First-principles data

We ran optB86b-vdW on TiTeSe4 (Cmc21) and found that its unit-cell volume is 618.0 Å³ and its number of formula units Z is 4.

We ran r2SCAN on Y3Sc3RhSi2 (Amm2) and found that its unit-cell volume is 407.2 Å³ and its number of formula units Z is 2.

When Ru2CoCu (R-3m) is calculated with PBEsol, the unit cell volume (hexagonal axes) is 146.8 Å³ and the number of atoms in the cell is 12.

When Hg3HfSe2Br6 (P21/c) is calculated with PBEsol, the unit-cell volume is 711.9 Å³, the number of formula units Z is 2 and the volume per atom is 29.66 Å³.

When tetragonal AgI (P4/nmm) is calculated with GFN1-xTB (tight binding) (remark: doubtful: it relaxed to a cell whose proportions differ from the given one's by over 8%), the unit cell volume is 125.6 Å³ and the number of formula units Z is 2.

When BaCaTi2O6 (P4/mmm) is calculated with PBEsol, the unit cell volume (10 atoms) is 120.1 Å³.

We ran PBEsol on Co2RhNi3Mg6 (Immm) and found that its cell volume V is 327.5 Å³, its number of formula units Z is 2 and its volume per atom is 13.64 Å³.

When HfTiPd2W2 (Imm2) is calculated with PBEsol, the cell volume V is 200.7 Å³, the number of atoms in the cell is 12 and the volume per atom is 16.73 Å³.

When W3MoO12 (I4mm) is calculated with PBEsol, the conventional cell volume is 445.9 Å³ and the number of formula units Z is 2.

We ran r2SCAN on cubic RbMgF3 and found that its unit cell volume is 66.90 Å³ and its number of atoms in the cell is 5.

We ran HSE06 on Ag4Zn4AlGa3Te12 (P1) and found that its volume of the unit cell is 727.0 Å³ and its number of formula units Z is 1.

When alpha-TiAu is calculated with HSEsol, the conventional cell volume (Z = 2) is 65.04 Å³.

We ran PBEsol on B2 AuY (Pm-3m) and found that its cell volume V is 44.83 Å³, its number of atoms in the cell is 2 and its volume per atom is 22.42 Å³.

We ran PBEsol on Ti6InGe (P-6m2) and found that its volume of the unit cell is 131.8 Å³, its number of atoms in the cell is 8 and its volume per atom is 16.47 Å³.

We ran rigid-ion Morse (force field) on Mg2SnO4 (Cmc21) and found that its cell volume is 302.0 Å³ and its number of formula units Z is 4.

We ran MS2 on zinc-blende ZrC (F-43m) and found that its volume of the unit cell is 130.7 Å³ and its number of atoms in the cell is 8.